Calculations on the Sc-Nb-Co-Ru compound ScNbCoRu (P4mm, #99) with DFT-r2SCAN yield a Ru-site Vzz of 0.90 ×10²¹ V/m², a Ru quadrupolar asymmetry parameter ηQ of 0.00, a Ru NQCC (absolute value) of 10.0 MHz and a highest nuclear quadrupole resonance frequency of ruthenium of 3.01 MHz.
Calculations on the Cu-Au-Sn compound Cu2Au8Sn (Cmmm, #65) with DFT-r2SCAN yield a Cu-site Vzz of 1.09 ×10²¹ V/m², a Cu quadrupolar asymmetry parameter ηQ of 0.84, a Cu NQCC (absolute value) of 5.78 MHz, a highest nuclear quadrupole resonance frequency of copper of 3.21 MHz, a Sn-site Vzz of 12.0 ×10²¹ V/m² and a Sn quadrupolar asymmetry parameter ηQ of 0.72.
With r2SCAN+U, we obtain for beta1-potassium hexafluorouranate(IV) a K-site Vzz of 2.06 ×10²¹ V/m², a K quadrupolar asymmetry parameter ηQ of 0.00, a K NQCC (absolute value) of 3.00 MHz and a highest nuclear quadrupole resonance frequency of potassium of 1.50 MHz.
Calculations on RbLiSrCl4 (P21/m) with r2SCAN+rVV10 yield a Rb-site Vzz of -2.38 ×10²¹ V/m², a Rb quadrupolar asymmetry parameter ηQ of 0.21, a Rb NQCC (absolute value) of 7.68 MHz, a highest nuclear quadrupole resonance frequency of rubidium of 3.87 MHz, a Li-site Vzz of -0.041 ×10²¹ V/m² and a Li quadrupolar asymmetry parameter ηQ of 0.04.
With r2SCAN+rVV10, we obtain for SnO (I4/m) a Sn-site Vzz of -19.4 ×10²¹ V/m², a Sn quadrupolar asymmetry parameter ηQ of 0.29, an O-site Vzz of -7.91 ×10²¹ V/m², an O quadrupolar asymmetry parameter ηQ of 0.19, an O NQCC (absolute value) of 4.90 MHz and a highest nuclear quadrupole resonance frequency of oxygen of 1.46 MHz.
Calculations on the Ca-Au-Bi compound Ca2Au15Bi2 (R-3m, #166) with DFT-r2SCAN yield a Ca-site Vzz of 2.02 ×10²¹ V/m², a Ca quadrupolar asymmetry parameter ηQ of 0.00, a Ca NQCC (absolute value) of 1.99 MHz, a highest nuclear quadrupole resonance frequency of calcium of 0.426 MHz, a Bi-site Vzz of -14.9 ×10²¹ V/m² and a Bi quadrupolar asymmetry parameter ηQ of 0.00.
Calculations on CoO5S (C2/c, #15) with r2SCAN+U yield a Co-site Vzz of 9.41 ×10²¹ V/m², a Co quadrupolar asymmetry parameter ηQ of 0.25, a Co NQCC (absolute value) of 95.6 MHz, a highest nuclear quadrupole resonance frequency of cobalt of 20.4 MHz, a S-site Vzz of 2.45 ×10²¹ V/m² and a S quadrupolar asymmetry parameter ηQ of 0.69.
With r2SCAN+U, we obtain for YNiO3 (yttrium nickelate) (P63cm, #185) a Ni-site Vzz of -7.13 ×10²¹ V/m², a Ni quadrupolar asymmetry parameter ηQ of 0.07, a Ni NQCC (absolute value) of 27.9 MHz and a highest nuclear quadrupole resonance frequency of nickel of 14.0 MHz.
With DFT-r2SCAN, we obtain for the Ca-Y-Au compound CaY2Au2 (P4/mbm, #127) a Ca-site Vzz of 3.88 ×10²¹ V/m², a Ca quadrupolar asymmetry parameter ηQ of 0.00, a Ca NQCC (absolute value) of 3.83 MHz, a highest nuclear quadrupole resonance frequency of calcium of 0.820 MHz, an Y-site Vzz of 5.09 ×10²¹ V/m² and an Y quadrupolar asymmetry parameter ηQ of 0.26.
Calculations on the La-Ni-Zn compound La3Ni2Zn4 (C2/m, #12) with DFT-r2SCAN yield a Ni-site Vzz of 6.00 ×10²¹ V/m², a Ni quadrupolar asymmetry parameter ηQ of 0.35, a Ni NQCC (absolute value) of 23.5 MHz and a highest nuclear quadrupole resonance frequency of nickel of 12.0 MHz.
Calculations on NiRh3Se8 (nickel rhodium selenide) (C2/m, #12) with r2SCAN+rVV10 yield a Ni-site Vzz of 1.52 ×10²¹ V/m², a Ni quadrupolar asymmetry parameter ηQ of 0.13, a Ni NQCC (absolute value) of 5.96 MHz and a highest nuclear quadrupole resonance frequency of nickel of 2.99 MHz.
With DFT-r2SCAN, we obtain for Ni2SiAs (Pbca, #61) a Si-site Vzz of 2.15 ×10²¹ V/m², a Si quadrupolar asymmetry parameter ηQ of 0.92, an As-site Vzz of 11.8 ×10²¹ V/m², an As quadrupolar asymmetry parameter ηQ of 0.94, an As NQCC (absolute value) of 88.5 MHz and a highest nuclear quadrupole resonance frequency of arsenic of 50.3 MHz.
With DFT-r2SCAN, we obtain for Zr9Mo4P (zirconium molybdenum phosphide) (P63/mmc, #194) a P-site Vzz of -2.74 ×10²¹ V/m² and a P quadrupolar asymmetry parameter ηQ of 0.00.
With DFT-r2SCAN, we obtain for GaSc4TeSe2 (P2/m, #10) a Ga-site Vzz of 2.75 ×10²¹ V/m², a Ga quadrupolar asymmetry parameter ηQ of 0.57, a Ga NQCC (absolute value) of 11.4 MHz, a highest nuclear quadrupole resonance frequency of gallium of 5.98 MHz, a Te-site Vzz of 3.42 ×10²¹ V/m² and a Te quadrupolar asymmetry parameter ηQ of 0.47.
Calculations on CuSrTe2Se4 (I-42m, #121) with r2SCAN+rVV10 yield a Sr-site Vzz of -2.49 ×10²¹ V/m², a Sr quadrupolar asymmetry parameter ηQ of 0.00, a Sr NQCC (absolute value) of 18.4 MHz, a highest nuclear quadrupole resonance frequency of strontium of 3.07 MHz, a Cu-site Vzz of -1.00 ×10²¹ V/m² and a Cu quadrupolar asymmetry parameter ηQ of 0.00.
With DFT-r2SCAN, we obtain for Ca2IrAl3 (R-3m) a Ca-site Vzz of 0.74 ×10²¹ V/m², a Ca quadrupolar asymmetry parameter ηQ of 0.00, a Ca NQCC (absolute value) of 0.726 MHz, a highest nuclear quadrupole resonance frequency of calcium of 0.156 MHz, an Al-site Vzz of -1.95 ×10²¹ V/m² and an Al quadrupolar asymmetry parameter ηQ of 0.03.
With r2SCAN+rVV10, we obtain for PdLa4Se2S (P2/m, #10) a S-site Vzz of 0.72 ×10²¹ V/m², a S quadrupolar asymmetry parameter ηQ of 0.45, a S NQCC (absolute value) of 1.21 MHz and a highest nuclear quadrupole resonance frequency of sulfur of 0.623 MHz.
Calculations on La2CuInS5 (lanthanum copper indium sulfide) (Cmc21, #36) with DFT-r2SCAN yield a Cu-site Vzz of 5.97 ×10²¹ V/m², a Cu quadrupolar asymmetry parameter ηQ of 0.34, a Cu NQCC (absolute value) of 31.8 MHz, a highest nuclear quadrupole resonance frequency of copper of 16.2 MHz, an In-site Vzz of -3.00 ×10²¹ V/m² and an In quadrupolar asymmetry parameter ηQ of 0.80.
Calculations on tetragonal platinous sulfide with DFT-r2SCAN yield a S-site Vzz of 2.51 ×10²¹ V/m², a S quadrupolar asymmetry parameter ηQ of 0.00, a S NQCC (absolute value) of 4.22 MHz and a highest nuclear quadrupole resonance frequency of sulfur of 2.11 MHz.
With r2SCAN+rVV10, we obtain for AcAgCl4 (actinium silver chloride) (C2/m, #12) an Ag-site Vzz of 9.79 ×10²¹ V/m², an Ag quadrupolar asymmetry parameter ηQ of 0.18, an Ac-site Vzz of 2.80 ×10²¹ V/m², an Ac quadrupolar asymmetry parameter ηQ of 0.04, a Cl-site Vzz of -3.57 ×10²¹ V/m² and a Cl quadrupolar asymmetry parameter ηQ of 0.50.
Calculations on the Co-Ru-Ir compound CoRuIr3 (C2/m, #12) with DFT-r2SCAN yield a Co-site Vzz of -1.77 ×10²¹ V/m², a Co quadrupolar asymmetry parameter ηQ of 0.46, a Co NQCC (absolute value) of 17.9 MHz, a highest nuclear quadrupole resonance frequency of cobalt of 3.76 MHz and a Ru-site Vzz of 0.78 ×10²¹ V/m².
Calculations on the La-Pd-Ag compound La2Pd2Ag3 (C2/m, #12) with DFT-r2SCAN yield a La-site Vzz of 3.52 ×10²¹ V/m², a La quadrupolar asymmetry parameter ηQ of 0.29, a La NQCC (absolute value) of 17.5 MHz, a highest nuclear quadrupole resonance frequency of lanthanum of 3.73 MHz, a Pd-site Vzz of 14.5 ×10²¹ V/m² and a Pd quadrupolar asymmetry parameter ηQ of 0.67.
Calculations on Nb4GeC2S (P-6m2) with DFT-r2SCAN yield a S-site Vzz of 3.02 ×10²¹ V/m², a S quadrupolar asymmetry parameter ηQ of 0.00, a S NQCC (absolute value) of 5.06 MHz and a highest nuclear quadrupole resonance frequency of sulfur of 2.53 MHz.
Calculations on ZrP2S8 (P-4n2) with r2SCAN+rVV10 yield a Zr-site Vzz of -4.98 ×10²¹ V/m², a Zr quadrupolar asymmetry parameter ηQ of 0.10, a Zr NQCC (absolute value) of 21.2 MHz, a highest nuclear quadrupole resonance frequency of zirconium of 6.35 MHz, a P-site Vzz of -3.95 ×10²¹ V/m² and a P quadrupolar asymmetry parameter ηQ of 0.63.